Bi3 Ca2 La3 [P6_3/mcm] by r2SCAN+rVV10 → magnetization 0.076 T, spin polarisation P(E_F) 37 %
Ni1 Si9 [R-3m] by r2SCAN meta-GGA → volume per atom 18.4 Å³ per atom
Bi1 In1 O2 [P6_3/mmc], neutral vacancy on the oxygen sublattice, O-rich by r2SCAN meta-GGA → E_form 3.79 eV
Ag1 Ga2 Hf1 [P4/mmm] by r2SCAN meta-GGA → volume per atom 17.2 Å³ per atom
SiGeO4 [P21] by HSE06 hybrid DFT → volume per atom 15.4 Å³ per atom
Mn2CoSb [Imm2] by r2SCAN meta-GGA → DOS(E_F) 0.57 per eV per atom
Co1 Ni1 Si2 Y1 [I-4m2] by r2SCAN + SOC → net spin magnetization 0.20 T
Y5Si2B8 [P4/mbm] by r2SCAN meta-GGA → worst-axis ρ_0λ 32.0 ×10⁻¹⁶ Ω m²
Mg4 N4 Ti1 [P-1], substitutional thulium impurity at the magnesium site, site 2i at 0.25 0.74 0.5 by r2SCAN with HSE06 band edges (remark: further charges may be stable; 4f levels left out) → transition level ε(0/1+) measured from the VBM 2.67 eV, transition level ε(0/1+) measured down from the CBM 0.12 eV
Hf1 Ir1 Rh2 [P4/mmm] by r2SCAN meta-GGA → D(E_F) with spin-orbit interaction 0.74 per eV per atom, E_coh (SOC) 6.54 eV atom⁻¹
Ba1 Cl1 O2 Sb1 [Cmcm], holes by HSE06 + SOC → absolute Seebeck coefficient S(T = 600 K) at doping level N = 1e+18 cm⁻³ 735 μV K⁻¹, absolute Seebeck coefficient S(T = 600 K) at doping level N = 1e+19 cm⁻³ 537 μV K⁻¹, absolute Seebeck coefficient S(T = 600 K) at doping level N = 1e+20 cm⁻³ 338 μV K⁻¹, absolute Seebeck coefficient S(T = 600 K) at doping level N = 1e+21 cm⁻³ 141 μV K⁻¹
Ni3 O4 [Cmmm], at 300 K by r2SCAN+U → cutoff frequency for 50% of the phonon heat transport 97 cm^-1, cutoff frequency for 90% of the phonon heat transport 254 cm^-1